{"compound": "Mg7O6F2", "space_group": "P-3m1", "method": "DFT (r2SCAN)", "net magnetic moment μ [μB per atom]": 0.00}
{"compound": "Sr3MoO6", "space_group": "R-3", "method": "hybrid DFT (HSE06)", "net magnetic moment μ [μB per atom]": 0.00}
{"compound": "AlBiNi2O6", "space_group": "C2", "method": "r2SCAN+U+rVV10", "net magnetic moment μ [μB per atom]": 0.00}
{"compound": "MnSe4TeZn4", "space_group": "I-4", "system": "fixed Cd4MnSe4Te cell", "method": "PBEsol+U", "net magnetic moment μ [μB per atom]": 0.50}
{"compound": "Mn2P2O7", "space_group": "C2/m", "system": "on the lattice of Co2P2O7", "method": "DFT (PBEsol)", "net magnetic moment μ [μB per atom]": 0.91}
{"compound": "F2LiMn3S4", "space_group": "P-3m1", "method": "DFT (LDA)", "net magnetic moment μ [μB per atom]": 1.19}
{"compound": "TmTe", "space_group": "I41md", "method": "DFT (r2SCAN)", "remark": "4f moments left out", "net magnetic moment μ [μB per atom]": 0.00}
{"compound": "Sb9Te", "space_group": "P-3m1", "method": "r2SCAN+D4", "net magnetic moment μ [μB per atom]": 0.00}